Simulation summary

[r²SCAN] MnCu2Zn8 intermetallic (P-1): manganese electric field gradient (Vzz) = 1.34 ×10²¹ V/m², asymmetry parameter η of the Mn EFG tensor = 0.39, magnitude of CQ(Mn) = 10.7 MHz, highest Mn NQR frequency = 3.12 MHz, copper electric field gradient (Vzz) = -1.17 ×10²¹ V/m², asymmetry parameter η of the Cu EFG tensor = 0.34
[r²SCAN] Pd2PtAgAu4 intermetallic (P4/mmm): silver electric field gradient (Vzz) = 0.57 ×10²¹ V/m², asymmetry parameter η of the Ag EFG tensor = 0.00
[r²SCAN+rVV10] N2TeSe2 (C2/m): selenium electric field gradient (Vzz) = 0.16 ×10²¹ V/m², asymmetry parameter η of the Se EFG tensor = 0.89
[r²SCAN] MnPd9Cu2 intermetallic (P4/mmm): manganese electric field gradient (Vzz) = -0.26 ×10²¹ V/m², asymmetry parameter η of the Mn EFG tensor = 0.00, magnitude of CQ(Mn) = 2.06 MHz, highest Mn NQR frequency = 0.618 MHz, copper electric field gradient (Vzz) = 0.02 ×10²¹ V/m²
[r²SCAN] MnFeRu4Ga2 (P4/mmm): manganese electric field gradient (Vzz) = 0.26 ×10²¹ V/m², asymmetry parameter η of the Mn EFG tensor = 0.74, magnitude of CQ(Mn) = 2.08 MHz, highest Mn NQR frequency = 0.575 MHz, iron electric field gradient (Vzz) = 0.26 ×10²¹ V/m², asymmetry parameter η of the Fe EFG tensor = 0.90
[r²SCAN] sodium chromium vanadium selenide Na2CrV2Se6 (C2/m): sodium electric field gradient (Vzz) = -0.38 ×10²¹ V/m², asymmetry parameter η of the Na EFG tensor = 0.62, magnitude of CQ(Na) = 0.952 MHz, highest Na NQR frequency = 0.506 MHz, chromium electric field gradient (Vzz) = -2.55 ×10²¹ V/m², asymmetry parameter η of the Cr EFG tensor = 0.22
[r²SCAN+U] calcium nickel platinum oxide CaNiPtO4 (Imma): calcium electric field gradient (Vzz) = -1.64 ×10²¹ V/m², asymmetry parameter η of the Ca EFG tensor = 0.59, magnitude of CQ(Ca) = 1.62 MHz, highest Ca NQR frequency = 0.334 MHz, nickel electric field gradient (Vzz) = 6.48 ×10²¹ V/m², asymmetry parameter η of the Ni EFG tensor = 0.14
[r²SCAN] ScMg5Rh6 intermetallic (Cmmm): scandium electric field gradient (Vzz) = 0.02 ×10²¹ V/m²
[r²SCAN+U] thallium neptunium fluoride TlNpF5 (Immm): thallium electric field gradient (Vzz) = 6.80 ×10²¹ V/m², asymmetry parameter η of the Tl EFG tensor = 0.52
[r²SCAN+rVV10] TcRb2I2Cl4 (I4/mmm): chlorine electric field gradient (Vzz) = 13.9 ×10²¹ V/m², asymmetry parameter η of the Cl EFG tensor = 0.04, magnitude of CQ(Cl) = 27.4 MHz, highest Cl NQR frequency = 13.7 MHz
[r²SCAN] CaPtGa2Al intermetallic (Imm2): calcium electric field gradient (Vzz) = 2.21 ×10²¹ V/m², asymmetry parameter η of the Ca EFG tensor = 0.01, magnitude of CQ(Ca) = 2.18 MHz, highest Ca NQR frequency = 0.467 MHz, aluminum electric field gradient (Vzz) = 2.02 ×10²¹ V/m², asymmetry parameter η of the Al EFG tensor = 0.00
[r²SCAN] YRhPd4 intermetallic (Cmmm): yttrium electric field gradient (Vzz) = 8.10 ×10²¹ V/m², asymmetry parameter η of the Y EFG tensor = 0.19, rhodium electric field gradient (Vzz) = 2.60 ×10²¹ V/m², asymmetry parameter η of the Rh EFG tensor = 0.38
[r²SCAN] cubic Laves phase Au2Na: sodium electric field gradient (Vzz) = 0.00 ×10²¹ V/m²
[r²SCAN] La3NiPt2Sn3 intermetallic (P-62m): lanthanum electric field gradient (Vzz) = -4.83 ×10²¹ V/m², asymmetry parameter η of the La EFG tensor = 0.49, magnitude of CQ(La) = 24.0 MHz, highest La NQR frequency = 5.02 MHz, nickel electric field gradient (Vzz) = 2.82 ×10²¹ V/m², asymmetry parameter η of the Ni EFG tensor = 0.00
[r²SCAN] copper manganese gallium selenide Cu2MnGaSe4 (I-4): manganese electric field gradient (Vzz) = -0.64 ×10²¹ V/m², asymmetry parameter η of the Mn EFG tensor = 0.00, magnitude of CQ(Mn) = 5.08 MHz, highest Mn NQR frequency = 1.52 MHz, gallium electric field gradient (Vzz) = 0.07 ×10²¹ V/m², asymmetry parameter η of the Ga EFG tensor = 0.00
[r²SCAN] scandium zirconium ruthenium boride ScZr2Ru5B2 (P4/mbm): scandium electric field gradient (Vzz) = -1.20 ×10²¹ V/m², asymmetry parameter η of the Sc EFG tensor = 0.00, magnitude of CQ(Sc) = 6.39 MHz, highest Sc NQR frequency = 1.37 MHz, zirconium electric field gradient (Vzz) = 5.34 ×10²¹ V/m², asymmetry parameter η of the Zr EFG tensor = 0.21
[r²SCAN] Ca3Au4Sn intermetallic (R-3m): tin electric field gradient (Vzz) = 3.37 ×10²¹ V/m², asymmetry parameter η of the Sn EFG tensor = 0.00
[r²SCAN] AgCrZrS4 (Imma): zirconium electric field gradient (Vzz) = -3.99 ×10²¹ V/m², asymmetry parameter η of the Zr EFG tensor = 0.55, magnitude of CQ(Zr) = 17.0 MHz, highest Zr NQR frequency = 4.84 MHz
[r²SCAN+rVV10] rubidium mercury gold iodide Rb2HgAuI6 (C2/m): rubidium electric field gradient (Vzz) = -1.08 ×10²¹ V/m², asymmetry parameter η of the Rb EFG tensor = 0.25, magnitude of CQ(Rb) = 3.48 MHz, highest Rb NQR frequency = 1.76 MHz
[r²SCAN] yttrium molybdenum silicide YMoSi (Pnma): silicon electric field gradient (Vzz) = 0.55 ×10²¹ V/m², asymmetry parameter η of the Si EFG tensor = 0.60
[r²SCAN+rVV10] CdBiSb (P-1): cadmium electric field gradient (Vzz) = -16.7 ×10²¹ V/m², asymmetry parameter η of the Cd EFG tensor = 0.48, bismuth electric field gradient (Vzz) = 33.6 ×10²¹ V/m², asymmetry parameter η of the Bi EFG tensor = 0.89, magnitude of CQ(Bi) = 342 MHz, highest Bi NQR frequency = 53.3 MHz
[r²SCAN+rVV10] LiSnSbCl6 (P312): lithium electric field gradient (Vzz) = -0.013 ×10²¹ V/m², asymmetry parameter η of the Li EFG tensor = 0.00, magnitude of CQ(Li) = 0.013 MHz, highest Li NQR frequency = 0.006 MHz, tin electric field gradient (Vzz) = 0.081 ×10²¹ V/m², asymmetry parameter η of the Sn EFG tensor = 0.00
[r²SCAN] HgLi2GeF8 (C2/m): lithium electric field gradient (Vzz) = 0.076 ×10²¹ V/m², magnitude of CQ(Li) = 0.073 MHz, highest Li NQR frequency = 0.038 MHz, germanium electric field gradient (Vzz) = -4.81 ×10²¹ V/m², asymmetry parameter η of the Ge EFG tensor = 0.05
[r²SCAN+rVV10] ZrGeTeSe3 (Cmc21): zirconium electric field gradient (Vzz) = -2.82 ×10²¹ V/m², asymmetry parameter η of the Zr EFG tensor = 0.15, magnitude of CQ(Zr) = 12.0 MHz, highest Zr NQR frequency = 3.59 MHz, germanium electric field gradient (Vzz) = -13.3 ×10²¹ V/m², asymmetry parameter η of the Ge EFG tensor = 0.12
[r²SCAN] zirconium titanium gold nitride ZrTi2AuN (P4/mmm): zirconium electric field gradient (Vzz) = -9.09 ×10²¹ V/m², asymmetry parameter η of the Zr EFG tensor = 0.00, magnitude of CQ(Zr) = 38.7 MHz, highest Zr NQR frequency = 11.6 MHz, titanium electric field gradient (Vzz) = -7.80 ×10²¹ V/m², asymmetry parameter η of the Ti EFG tensor = 0.13
[r²SCAN+rVV10] C6H18B3Cl6N3Si3 (R3c): boron electric field gradient (Vzz) = 3.15 ×10²¹ V/m², asymmetry parameter η of the B EFG tensor = 0.08, magnitude of CQ(B) = 3.09 MHz, highest B NQR frequency = 1.55 MHz
[r²SCAN] lutetium iridium boride LuIr3B2 (P6/mmm): lutetium electric field gradient (Vzz) = 10.6 ×10²¹ V/m², asymmetry parameter η of the Lu EFG tensor = 0.00, magnitude of CQ(Lu) = 897 MHz, highest Lu NQR frequency = 192 MHz, asymmetry parameter η of the B EFG tensor = 0.00
[r²SCAN+U] tin molybdenum fluoride SnMoF5 (C2/c): tin electric field gradient (Vzz) = -15.7 ×10²¹ V/m², asymmetry parameter η of the Sn EFG tensor = 0.61, molybdenum electric field gradient (Vzz) = -4.42 ×10²¹ V/m², asymmetry parameter η of the Mo EFG tensor = 0.21, magnitude of CQ(Mo) = 2.35 MHz, highest Mo NQR frequency = 0.699 MHz
[r²SCAN] Ti4CSb (C2/c): carbon electric field gradient (Vzz) = -0.65 ×10²¹ V/m², asymmetry parameter η of the C EFG tensor = 0.61, antimony electric field gradient (Vzz) = 7.14 ×10²¹ V/m², asymmetry parameter η of the Sb EFG tensor = 0.62, magnitude of CQ(Sb) = 93.8 MHz, highest Sb NQR frequency = 26.4 MHz
[r²SCAN+U] Mn2Fe3NbP6O24 (R3): niobium electric field gradient (Vzz) = -1.10 ×10²¹ V/m², asymmetry parameter η of the Nb EFG tensor = 0.00, magnitude of CQ(Nb) = 8.54 MHz, highest Nb NQR frequency = 1.42 MHz
[r²SCAN+rVV10] metatelluric acid (H2TeO4) (Pc): tellurium electric field gradient (Vzz) = -10.7 ×10²¹ V/m², asymmetry parameter η of the Te EFG tensor = 0.21
[r²SCAN+rVV10] C16H13NO6W (P-1): nitrogen electric field gradient (Vzz) = -3.80 ×10²¹ V/m², asymmetry parameter η of the N EFG tensor = 0.32, magnitude of CQ(N) = 1.88 MHz, highest N NQR frequency = 1.56 MHz, tungsten electric field gradient (Vzz) = 5.15 ×10²¹ V/m², asymmetry parameter η of the W EFG tensor = 0.99